Computed values

| crystal | symmetry | functional | result |
|---|---|---|---|
| Nb2PtCu | I4/mmm | HSE06 | cell volume V (Z = 2) 123.9 Å³ |
| hafnium carbide Hf<sub>2</sub>C | P4<sub>2</sub>/mnm | r2SCAN | unit-cell volume 97.98 Å³; number of formula units Z 2; volume per atom 16.33 Å³ |
| CaPbP<sub>2</sub>Se<sub>6</sub> | P2<sub>1</sub> | r2SCAN+rVV10 | conventional cell volume (20 atoms) 507.6 Å³ |
| iridium aluminum fluoride IrAlF<sub>6</sub> | R-3 | LC-ωPBE | unit-cell volume (hexagonal axes) 281.7 Å³; number of formula units Z 3; volume per atom 11.74 Å³ |
| rubidium platinum arsenide Rb<sub>2</sub>PtAs<sub>2</sub> | P2<sub>1</sub>/c | r2SCAN | unit cell volume 396.8 Å³; number of atoms in the cell 10; volume per atom 39.68 Å³ |
| magnesium cobalt beryllium silicide MgCo<sub>4</sub>BeSi<sub>2</sub> | P4/mmm | r2SCAN | volume of the conventional unit cell (8 atoms) 82.96 Å³; volume per atom 10.37 Å³ |
| lead zirconium oxide (PbZrO<sub>3</sub>) | P4mm | rev-vdW-DF2 | volume of the unit cell (Z = 1) 73.32 Å³; volume per atom 14.66 Å³ |
| zirconium manganese antimonide ZrMnSb | F-43m | r2SCAN | conventional cell volume 252.6 Å³; number of formula units Z 4 |